Q: What does PBEsol+DMFT give for Ru2Co3PtAl2 (Pmmm)?
A: The largest lasting moment of a d shell in the paramagnet is 0.466 μB, the largest instantaneous moment of a d shell is 1.540 μB and the mass enhancement of the quasiparticles is 1.558.

Task: estimate the DFT-r2SCAN result for Y₄Mg₃In (R3̄m).
Answer: colour CIELAB (L*) 78, colour CIELAB (a*) 0.00, colour CIELAB (b*) -1 and colour CIELAB (C*) 1

Task: estimate the r2SCAN+rVV10 result for Cr3TiTe8 (R-3m).
Answer: nearest neighbours (Cr–Te) 2.70 Å and nearest neighbours (Ti–Te) 2.75 Å

Q: What does HSE06 + SOC give for SnTeSe4 (C2/m)?
A: The undoped Seebeck coefficient with scattering by density of states (300 K) is -298 μV/K, the undoped Seebeck coefficient with scattering by density of states (600 K) is -208 μV/K and the undoped Seebeck coefficient with scattering by density of states (900 K) is -172 μV/K.

Q: What does DFT-r2SCAN give for Ca₄AuGa (C2/c)?
A: The daylight through a 10 nm film is 49 %, the width of hyperbolic range is 0.00 eV and the mean interband ε2 from 800 to 2500 nm is 34.

Task: estimate the DFT-r2SCAN result for Sc4In5Ga2 (P2/m).
Answer: elastic constant (C46) 4.5 GPa

Task: estimate the DFT-r2SCAN result for Sr₂Zn₃Si (Fmmm).
Answer: reflectance (450 nm) 34 %, reflectance (550 nm) 59 %, reflectance (633 nm) 66 % and reflectance (650 nm) 67 %

Q: What does r2SCAN shifted to the HSE06 gap give for Rb2SeOF4 (Cmcm)?
A: The refractive index at 589 nm (along a) is 1.62, the refractive index at 589 nm (along b) is 1.55 and the refractive index at 589 nm (along c) is 1.61.

Q: What does DFT-r2SCAN give for Ca2MgCrN4 (Pmn21)?
A: The powder d is 4.82 pm/V, the largest d with pump and harmonic polarised alike is 10.3 pm/V and the Miller ratio is 0.055 pm/V.

Task: estimate the DFT-r2SCAN result for Li₆MgPb₂ (P3̄m1).
Answer: states at Fermi level with spin-orbit coupling 0.21 per eV per atom

Task: estimate the r2SCAN + SOC result for KV(SO₄)₂ (R3̄).
Answer: spin magnetisation 0.15 T

Q: What does LDA+SOC give for Sc₃BiN (Pm3̄m)?
A: The density of states within about 0.2 eV of the Fermi level is 0.859 states/eV per atom.

Q: What does r2SCAN+rVV10 give for SrSn4 (R-3m)?
A: The shear modulus is 23 GPa and the Young's modulus is 58 GPa.

Q: What does DFT-HSE06 give for MgSnO3 (Cmcm)?
A: The volume is 11 Å³/atom.

Task: estimate the DFT-PBEsol result for a (010) slab of BeZnSe₂ (Pmc2₁) (slab thickness = 13.2 Å).
Answer: surface electron affinity 3.3 eV

Q: What does r2SCAN + SOC give for Li4Sr3Sb4 (Immm) (remark: The undoped crystal's own electrons and holes change the coefficient by 10 μV/K or more up to 10²⁰ per cm³ at 300 K, up to 10²¹ at 600 K and up to 10²¹ at 900 K, and the second set's often at heavier doping and lower temperature too. Those values, of which some even have their sign reversed, hang on the overlap, and on giving electrons and holes the same relaxation time. r2SCAN can close a real gap. HSE06 gives these bands no gap)?
A: The undoped conductivity over relaxation time (300 K) is 28 ×10¹⁸ per Ω m s, the undoped conductivity over relaxation time (600 K) is 30 ×10¹⁸ per Ω m s and the undoped conductivity over relaxation time (900 K) is 34 ×10¹⁸ per Ω m s.

Task: estimate the DFT-r2SCAN result for YIrSi (Pnma).
Answer: absorption of a small sphere in water (400 to 700 nm) 12 μm²/μm³ and absorption of a small sphere in water (700 to 1350 nm) 5.5 μm²/μm³

Task: estimate the optB86b-vdW result for GeS2F12 (Pnnm).
Answer: net magnetic moment 0.0 μB/atom

Q: What does r2SCAN+rVV10 give for Ba₆As₃O (Cmc2₁) (T/K = 300)?
A: The frequency below which heat is carried (50%) is 23 cm-1 and the frequency below which heat is carried (90%) is 57 cm-1.

Task: estimate the DFT-r2SCAN result for Rb₄SrPu₃O₁₂ (Im3̄m).
Answer: site moments (Pu) 1.95 μB

Q: What does DFT-r2SCAN give for LaNiCu (P6̄m2)?
A: The formation energy is -0.2 eV/atom.

Q: What does r2SCAN+D3(BJ) give for TiSn₃S₆Te₂ (P3m1) (uniaxially strained by -4.5% along [112̄0])?
A: The density of states within about 0.4 eV of the Fermi level is 0.271 states/eV per atom, the energy relative to the unstrained cell is 16.77 meV/atom and the uniaxial stress, positive in tension is -5.100 GPa.

Task: estimate the RPBE result for ZrPd (Cmcm).
Answer: volume 20 Å³/atom

Q: What does DFT-PBEsol give for Ba₃Sn₅ (Cmcm)?
A: The logarithmic mean energy of the phonons that couple is 9.0 meV, the London penetration depth without defects is 109 nm, the coherence length without defects is 635 nm and the product of λ and the phonons' mean square energy is 51 meV².